We ran r²SCAN on A-site-ordered perovskite SrCu3Fe4O12 and found that its conventional cell volume (40 atoms) is 386.0 Å³ and its volume per atom is 9.650 Å³.
We ran HSE06+D3 on orthorhombic TiOBr2 in Imm2 and found that its conventional cell volume (8 atoms) is 170.5 Å³.
We ran r²SCAN+U on triclinic LiCuMnTeO6 in P1 and found that its conventional cell volume (Z = 1) is 107.5 Å³.
We ran PBEsol on tetragonal CeCuOS in P4/nmm and found that its conventional cell volume (Z = 2) is 122.7 Å³.
When orthorhombic Sr3La2As4 in Cmc21 is calculated with r²SCAN, the conventional cell volume (36 atoms) is 1184 Å³ and the volume per atom is 32.88 Å³.
We ran SevenNet-l3i5 (machine-learned potential) on tetragonal CrCuAl in P4/nmm and found that its conventional cell volume (6 atoms) is 77.18 Å³.
We ran r²SCAN on cubic CrPt7 in Fm-3m and found that its conventional cell volume is 484.2 Å³ and its number of atoms in the cell is 32.
We ran LDA on orthorhombic HfZrCN in Pmm2 and found that its conventional cell volume is 94.42 Å³, its number of formula units Z is 2 and its volume per atom is 11.80 Å³.
We ran r²SCAN on tetragonal FeCuAl in P4/nmm and found that its conventional cell volume is 73.92 Å³ and its number of atoms in the cell is 6.
We ran PET-MAD-S 1.6+D3(BJ) (machine-learned potential) on orthorhombic InB2AlP4 in Amm2 and found that its conventional cell volume (32 atoms) is 529.5 Å³ and its volume per atom is 16.55 Å³.
We ran r²SCAN on TiTa4B6 in Cmmm and found that its conventional cell volume is 231.2 Å³ and its number of formula units Z is 2.
When cubic YRe2 in Fd-3m is calculated with PBE, the conventional cell volume (24 atoms) is 451.4 Å³.
We ran r²SCAN on Sc2Zr in Cmcm and found that its conventional cell volume is 290.0 Å³ and its number of formula units Z is 4.
When β′-MoO3 in P21/c is calculated with CHGNet 0.3.0 (machine-learned potential) (remark: doubtful), the conventional cell volume (Z = 8) is 473.5 Å³ and the volume per atom is 14.80 Å³.
We ran PBEsol on cubic NaCaP in F-43m and found that its conventional cell volume (Z = 4) is 302.3 Å³.
When tetragonal TiWRh2 in P4/mmm is calculated with MS2, the conventional cell volume (Z = 1) is 57.66 Å³ and the volume per atom is 14.41 Å³.
We ran PBEsol on antifluorite Mg2Sn and found that its conventional cell volume (12 atoms) is 308.9 Å³.
When tetragonal PtCuZn in I4mm is calculated with LDA, the conventional cell volume is 76.14 Å³ and the number of formula units Z is 2.
When ZrIr in Pm-3m is calculated with vdW-DF-cx, the conventional cell volume (Z = 1) is 35.08 Å³ and the volume per atom is 17.54 Å³.
We ran r²SCAN+U+rVV10 on KCdVCl6 in Cc and found that its conventional cell volume is 977.4 Å³ and its number of atoms in the cell is 36.
We ran PBEsol on hexagonal Nb2BAs in P63/mmc and found that its conventional cell volume (Z = 2) is 116.4 Å³.
When orthorhombic Sc6Au5Ga in Cmmm is calculated with r²SCAN, the conventional cell volume is 463.9 Å³ and the number of atoms in the cell is 24.
When tetragonal LaPt2GaGe in I4mm is calculated with r²SCAN+SOC, the conventional cell volume (Z = 2) is 195.9 Å³.
When ZrNb2Se4Te2 in P3m1 is calculated with r²SCAN+D3(BJ), the conventional cell volume (Z = 1) is 220.8 Å³.